P63/mmc Sc2O2S(0001) on Cmcm BaPdS2(110) / r²SCAN+rVV10 with HSE06 band edges / VBM of Sc2O2S relative to BaPdS2 -1.04 eV / CBM of Sc2O2S relative to BaPdS2 1.00 eV
hexagonal CdS(0001)A/trigonal BaMg2Bi2(0001) heterojunction / r²SCAN+rVV10 with HSE06 band edges / VBM of CdS relative to BaMg2Bi2 -1.91 eV / CBM of CdS relative to BaMg2Bi2 -0.293 eV